Computed values

FeB-type hafnium monoboride, neutral vacancy on the B sublattice, B-rich growth conditions
functional: r2SCAN
formation energy before geometry optimization: 3.70 eV

ScNb0.25Ta0.75O4 (P2/c, monoclinic), substitutionally disordered alloy
functional: HSE06
energy gap Eg from the VBM to the CB valley at k ≈ (0.44, 0, 0.47): 5.51 eV
energy gap Eg from the VBM to the CB valley at k ≈ (0.33, 0, 0.37): 5.57 eV
energy gap Eg from the VBM to the CB valley at k ≈ (0.49, 0.5, 0.25): 5.62 eV
energy gap Eg from the VBM to the CB valley at k ≈ (0, 0.5, 0.33): 5.63 eV
energy gap Eg from the VBM to the CB valley at k ≈ (0.07, 0, −0.35): 5.67 eV
energy gap Eg from the VBM to the CB valley at k ≈ (0.37, 0, 0.05): 5.70 eV

(131)-oriented PdNa2O3 surface (C2/m, monoclinic), top layer O, then Na2PdO, from the bulk band edges
functional: HSE06
VBM depth below vacuum: 5.79 eV

C4H14N2O7S2Zn (P-1, triclinic)
functional: HSE06
theoretical Eg^dir: 6.30 eV
theoretical band-gap energy (incl. SOC): 6.25 eV

PdCaAs (Pnma, orthorhombic)
functional: r2SCAN
a-axis hole mass mh,a: 0.22 m_0
hole effective mass along the c axis: 2.1 m_0
effective mass of holes in the b direction: 5.0 m_0

O3-NaTiO2 (R-3m)
functional: r2SCAN
remark: the magnetic order is undecided
net magnetization: 0.00 Bohr magnetons per atom

Be2CaN2 (I4/mcm, tetragonal), for T = 300 K
functional: r2SCAN
phonon frequency below which 50% of the heat is carried for a grain size of 100 nm: 250 cm-1
phonon frequency below which 90% of the heat is carried for a grain size of 100 nm: 588 cm-1

Mg3SeS2 (Cc, monoclinic)
functional: r2SCAN
remark: without LO-TO splitting
highest optical phonon frequency at Γ: 342 cm-1

GaZn3Ba2 (Cm, monoclinic)
functional: r2SCAN
reflectivity (450 nm): 50 %
reflectivity (550 nm): 51 %
reflectivity (633 nm): 54 %
reflectivity (650 nm): 54 %

CdAg2SiSe3S (Cm, monoclinic), vacancy on the Ag sublattice
functional: r2SCAN+rVV10 with HSE06 band edges
acceptor ionization energy (0/−1): 0.11 eV
(0/−1) level's depth below the conduction band minimum: 1.41 eV

K2BrCl (R-3m, rhombohedral)
functional: r2SCAN + spin-orbit coupling
bandgap (r2SCAN, SOC included): 5.15 eV

chalcopyrite AGSe, Mg atom occupying a Ga lattice site, growth conditions most conducive to defect formation
functional: r2SCAN+rVV10 with HSE06 band edges
defect formation energy of the 0 charge state for EF at the valence band edge: 1.01 eV
defect formation energy of the -1 charge state for EF at the valence band edge: 1.06 eV

Pb2NiCl6 (P21/c)
functional: r2SCAN+U+rVV10
E_hull: 9 meV atom⁻¹
D_calc: 5.25 g/cm^3
ΔEf with SOC: -1.190 eV/atom

Ni2MgLa2 (P4/mbm, tetragonal)
functional: r2SCAN
remark: metallic, and in good metals electrons carry most of the heat
electron thermal conductivity ke at 300 K (WF law): 11 W/(m K)
Pugh's ductility index (B/G): 2.69
compressional wave velocity: 3.72 km s⁻¹
transverse acoustic velocity: 1.85 km s⁻¹
average sound velocity: 2.08 km s⁻¹
Debye characteristic temperature: 219 K
theoretical minimum κL: 0.52 W/(m K)

SnFeMgLaO6 (Pc, monoclinic)
functional: r2SCAN+U shifted to the HSE06 gap
long-wavelength limit of the optical refractive index n∞: 2.06
ion-clamped dielectric constant: 4.25
real part of the complex refractive index at 589 nm: 2.12
static electronic birefringence: 0.023
589 nm birefringence: 0.023
V-number: 24

SnHgAg2Se4 (Pmn2_1, orthorhombic), Hg antisite on the Ag site
functional: HSE06
(+1/0) level relative to the valence band maximum: 0.47 eV
donor ionization energy (+1/0): 0.00 eV

vacancy-ordered double perovskite Cs2SnCl6 (Fm-3m)
functional: BLYP
remark: doubtful
hole effective mass mh* harmonically averaged over directions: 2.664 m_0

Cs4Ag3CuF12 (Im-3m)
functional: r2SCAN+U
principal component of the electric field gradient at the copper site: 0.00 ×10²¹ V/m²

La2MgAl2 (P4/mbm)
functional: r2SCAN
ρλ product along the least favorable axis: 32.6 ×10⁻¹⁶ Ω m²
charge-current spin polarization Pj: -17 %

InScN2 (C2/m, monoclinic), [001] axis strained uniaxially by -1.2%
functional: HSE06
theoretical VBM–CBM gap: 2.52 eV

CrSi2-type tantalum digermanide, for T = 300 K
functional: r2SCAN
remark: metallic, and in good metals electrons carry most of the heat; the lattice part leaves out scattering by electrons, so may be too high
electron thermal conductivity ke at 300 K (WF law): 17 W/(m K)
κL along a: 7.8 W/(m K)
lattice thermal conductivity along the b axis: 7.8 W/(m K)
c-axis phonon thermal conductivity kph: 11 W/(m K)
expt.: thermal conductivity 0.35 W/(cm K) (CrSi2 type, 298 K)

Al3Ta2Ti4C3 (C2/c, monoclinic)
functional: r2SCAN
Fermi-level DOS including spin-orbit effects: 0.35 per eV per atom
cohesive energy with SOC: 6.36 eV/atom

diamond cubic Si (Fd-3m), S on Si's site next to a vacancy of Si
functional: HSE06
remark: the host may rearrange around v_Si(-2)
pair binding energy (positive means attraction) for n-type limit, EF = Ec: 2.43 eV

Ga5IrSc (P4/mmm, tetragonal)
functional: r2SCAN
principal component of the electric field gradient at the scandium site: -1.00 ×10²¹ V/m²
asymmetry parameter of the electric field gradient at Sc: 0.00
magnitude of e²qQ/h at the Sc site: 5.30 MHz
maximum scandium nuclear quadrupole resonance (NQR) frequency: 1.14 MHz